crystal  symmetry  method  result
BaMgBiF  P4/nmm  PBEsol  minimum optical phonon frequency ω_min at the Γ point (imaginary modes negative) 58.87 1/cm; direction-averaged CLTE at room temperature 17.58 10⁻⁶/K; overall Grueneisen parameter (T = 300 K) 1.343; isobaric heat capacity at room temperature 97.20 J/(mol K); absolute entropy at 298.15 K 156.56 J/(mol K)
Sr2OTe  P4/nmm  PET-OMAD-S (machine-learned potential)  minimum optical phonon frequency ω_min at the Γ point (imaginary modes negative) 49.01 1/cm; direction-averaged CLTE at room temperature 15.62 10⁻⁶/K; α⊥c(300 K) 14.53 10⁻⁶/K; CTE ∥ c at room temperature 17.82 10⁻⁶/K; overall Grueneisen parameter (T = 300 K) 1.433; isobaric heat capacity at room temperature 95.20 J/(mol K)